First-principles data

r2SCAN+rVV10 predicts that C14H8Cd3N10S6 (P-1) has a distance to the convex hull of 264 meV atom⁻¹, a crystal binding energy relative to isolated atoms of 4.77 eV per atom and a volumetric mass density of 2.32 g/cm^3.

r2SCAN+U predicts that Zn2NiSbO6 (P2_1/m) has an elastic tensor component C11 of 325 GPa, an elastic tensor component C12 of 125 GPa, an elastic tensor component C13 of 120 GPa, an elastic tensor component C22 of 296 GPa, an elastic tensor component C23 of 107 GPa and an elastic tensor component C33 of 276 GPa.